{"compound": "Y2MgRh3Ge4", "space_group": "P-4m2", "method": "r2SCAN meta-GGA", "E_above_hull [meV per atom]": 77, "cohesive energy per atom [eV per atom]": 4.97, "density of states at the Fermi energy [per eV per atom]": 0.51, "bare Sommerfeld coefficient [mJ/(mol K²)]": 12.0, "mass per unit volume [g/cm^3]": 7.31}
{"compound": "Zn4(P2S6)3", "space_group": "C2/m", "method": "r²SCAN+rVV10", "S_vib(50 K) [J/(mol K)]": 92, "S_vib(100 K) [J/(mol K)]": 252, "S_vib(200 K) [J/(mol K)]": 538, "S_vib(298 K) [J/(mol K)]": 756, "S_vib(600 K) [J/(mol K)]": 1198, "S_vib(1000 K) [J/(mol K)]": 1546}
{"compound": "LaScNi2", "space_group": "R-3m", "method": "r2SCAN meta-GGA", "E_above_hull [meV per atom]": 112, "cohesive energy per atom [eV per atom]": 4.58, "density of states at the Fermi energy [per eV per atom]": 0.79, "bare Sommerfeld coefficient [mJ/(mol K²)]": 7.48, "mass per unit volume [g/cm^3]": 6.23}
{"compound": "Sc2Fe7", "space_group": "C2/m", "method": "PBEsol+DMFT", "Sommerfeld coefficient γ [mJ/(mol K²)]": 149.67}